Calculated properties

Task: estimate the r²SCAN result for HfSiC₂ in P3m1, no. 156 (remark: doubtful).
Answer: enthalpy of formation -0.21 eV per atom

Q: What does r²SCAN give for CdHfO₃ in R3c, no. 161?
A: The enthalpy of formation is -2.77 eV per atom.

Task: estimate the r²SCAN result for EuCo2Si2 in I4/mmm.
Answer: maximum local magnetic moment 6.65 μ_B, volume magnetization μ_0M 1.05 T, spin polarization ratio at the Fermi energy (absolute value) 47 % and energy change from FM to the most stable non-FM ordering 2 meV per magnetic atom

Q: What does r2SCAN+rVV10 give for TlSbPo₂ in R3̄m, no. 166?
A: The calculated density is 8.78 g cm⁻³, the E_hull (compound itself excluded from the hull) is -4 meV atom⁻¹, the crystal binding energy relative to isolated atoms is 2.64 eV per atom and the electronic density of states at the Fermi level N(E_F) is 0.00 per eV per atom.

Q: What does r2SCAN+rVV10 give for MgV₄O₆ in C2/m, no. 12?
A: The calculated density is 4.94 g cm⁻³, the crystal binding energy relative to isolated atoms is 6.13 eV per atom and the electronic density of states at the Fermi level N(E_F) is 0.27 per eV per atom.

Task: estimate the HSE result for Re₃GeAs₆ in R3̄m, no. 166.
Answer: theoretical smallest direct gap 1.22 eV

Task: estimate the PET-OMat-S (machine-learned potential) result for Ru₂PtNi in Cmmm, no. 65.
Answer: softest optical mode frequency at q = 0 (negative if unstable) 65.93 cm⁻¹

Q: What does anisotropic Eliashberg theory in PBEsol give for V₄AlGeC₂ in P6̄m2, no. 187?
A: The superconducting transition temperature from anisotropic Eliashberg theory is 0.0 K.